Calculated properties

* CuSn15Te16 (13-41) [R3m]: r²SCAN+rVV10 γ_surf 0.4 J/m2
* Ca3LaSb3 (02-21) [R3c]: r²SCAN+rVV10 (remark: may be polar) γ_surf 1.0 J/m2
* LiNdTi2O6 (111) [Pmc21]: r2SCAN γ_surf 1.2 J/m2
* DyRh2Si2 (113) [P4/nmm]: r2SCAN γ_surf 1.7 J/m2